First-principles data

Task: estimate the DFT-r2SCAN result for monoclinic TaW2S4 in C2/m, no. 12 (using the VW2S4 cell parameters).
Answer: DOS within ~0.2 eV of E_F 0.474 states/eV per atom